We ran PBEsol on SnSiO4 in #3 and found that its conventional cell volume is 250.6 Å³, its number of formula units Z is 3 and its volume per atom is 13.92 Å³. When Ba2AuIn3 in #8 is calculated with CHGNet 0.3.0 (machine-learned potential), the conventional cell volume (Z = 2) is 386.5 Å³.